## Ca3PtIn3Si2 (P-62m)
DFT (r2SCAN) results
interband ε2 (0.5 eV): 4.1
interband ε2 (0.75 eV): 12
interband ε2 (1 eV): 14
interband ε2 (1.25 eV): 22
interband ε2 (1.5 eV): 33
interband ε2 (2 eV): 24

## NiAl2Si2 (Immm)
DFT (r2SCAN) results
interband ε2 (3 eV): 22
interband ε2 (5 eV): 10

## Ba2AuZnGe2 (P-6m2)
DFT (r2SCAN) results
interband ε2 (0.5 eV): 17
interband ε2 (0.75 eV): 16
interband ε2 (1 eV): 12
interband ε2 (1.25 eV): 20
interband ε2 (1.5 eV): 17
interband ε2 (2 eV): 14

## Ba3Pd3Zn8 (#71)
DFT (r2SCAN) results
interband ε2 (0.5 eV): 80
interband ε2 (0.75 eV): 49
interband ε2 (1 eV): 31
interband ε2 (1.25 eV): 20
interband ε2 (1.5 eV): 20
interband ε2 (2 eV): 11

## Mg6AuZn2 (#164)
DFT (r2SCAN) results
interband ε2 (0.5 eV): 121
interband ε2 (0.75 eV): 84
interband ε2 (1 eV): 80
interband ε2 (1.25 eV): 49
interband ε2 (1.5 eV): 29
interband ε2 (2 eV): 13

## Y2IrSi3 (#194)
DFT (r2SCAN) results
interband ε2 (3 eV): 14
interband ε2 (5 eV): 8.9

## Ba4AgIn2 (#139)
DFT (r2SCAN) results
interband ε2 (3 eV): 7.0
interband ε2 (5 eV): 3.0

## Ca2Ag4Zn5 (#69)
DFT (r2SCAN) results
interband ε2 (3 eV): 5.5
interband ε2 (5 eV): 4.3

## Sr2PtIn6 (#164)
DFT (r2SCAN) results
interband ε2 (3 eV): 11
interband ε2 (5 eV): 4.4

## PrRh6Ge4 (#187)
DFT (r2SCAN) results
interband ε2 (0.5 eV): 37
interband ε2 (0.75 eV): 44
interband ε2 (1 eV): 35
interband ε2 (1.25 eV): 28
interband ε2 (1.5 eV): 28
interband ε2 (2 eV): 21

## YCuZn3 (#63)
DFT (r2SCAN) results
interband ε2 (0.5 eV): 78
interband ε2 (0.75 eV): 44
interband ε2 (1 eV): 25
interband ε2 (1.25 eV): 18
interband ε2 (1.5 eV): 11
interband ε2 (2 eV): 6.1

## Er7Ni2Te2 (#44)
DFT (r2SCAN) results
interband ε2 (3 eV): 9.9
interband ε2 (5 eV): 7.8

## Th2OsI2 (#166)
r2SCAN+rVV10 results
interband ε2 (0.5 eV): 39
interband ε2 (0.75 eV): 20
interband ε2 (1 eV): 5.5
interband ε2 (1.25 eV): 2.4
interband ε2 (1.5 eV): 3.0
interband ε2 (2 eV): 4.7

## MoSi2-type Au2Al
DFT (r2SCAN) results
interband ε2 (3 eV): 14
interband ε2 (5 eV): 4.5

## Ti3AuC (#11)
DFT (r2SCAN) results
interband ε2 (0.5 eV): 59
interband ε2 (0.75 eV): 44
interband ε2 (1 eV): 42
interband ε2 (1.25 eV): 34
interband ε2 (1.5 eV): 26
interband ε2 (2 eV): 21

## SrPd3Ga9 (#12)
DFT (r2SCAN) results
interband ε2 (3 eV): 13
interband ε2 (5 eV): 7.1

## CaLaY2Se4 (#10)
r2SCAN+rVV10 results
interband ε2 (3 eV): 1.0
interband ε2 (5 eV): 6.4

## YMg5Ag (Cmcm)
DFT (r2SCAN) results
interband ε2 (0.5 eV): 106
interband ε2 (0.75 eV): 84
interband ε2 (1 eV): 61
interband ε2 (1.25 eV): 43
interband ε2 (1.5 eV): 26
interband ε2 (2 eV): 18

## CaLa3Fe (#221)
DFT (r2SCAN) results
interband ε2 (3 eV): 11
interband ε2 (5 eV): 3.1

## Ta6Ru5Pd (#71)
DFT (r2SCAN) results
interband ε2 (0.5 eV): 106
interband ε2 (0.75 eV): 54
interband ε2 (1 eV): 28
interband ε2 (1.25 eV): 24
interband ε2 (1.5 eV): 21
interband ε2 (2 eV): 27

## ZrPdSi (#62)
DFT (r2SCAN) results
interband ε2 (3 eV): 15
interband ε2 (5 eV): 8.3

## Ca3InAl (#63)
DFT (r2SCAN) results
interband ε2 (3 eV): 6.4
interband ε2 (5 eV): 3.4

## Au2InSb (#166)
DFT (r2SCAN) results
interband ε2 (3 eV): 7.4
interband ε2 (5 eV): 3.5

## hexagonal Laves phase GdRu2
DFT (r2SCAN) results
interband ε2 (0.5 eV): 73
interband ε2 (0.75 eV): 62
interband ε2 (1 eV): 56
interband ε2 (1.25 eV): 42
interband ε2 (1.5 eV): 43
interband ε2 (2 eV): 31